Formula	Symmetry	Theory	Result
orthorhombic Ta3Ir2PdGaAl2	Amm2	r2SCAN	density of states within about 0.2 eV of the Fermi level 0.457 states/eV per atom
Zr2PI2	P-3m1	r²SCAN+rVV10	permittivity at 633 nm (ε1) 5.4; permittivity at 633 nm (ε2) 4.1